## YRu<sub>3</sub>Si<sub>2</sub> in P6/mmm
DFT (r2SCAN) results
volumetric mass density: 7.77 g/cm³
energy relative to competing phases: 113 meV per atom
atomization energy per atom: 6.09 eV atom⁻¹
electronic density of states at the Fermi level N(E<sub>F</sub>): 0.59 per eV per atom

## Mg<sub>3</sub>TeS<sub>2</sub> in Imm2
r2SCAN+rVV10 results
volumetric mass density: 2.86 g/cm³
energy relative to competing phases: 68 meV per atom
atomization energy per atom: 3.75 eV atom⁻¹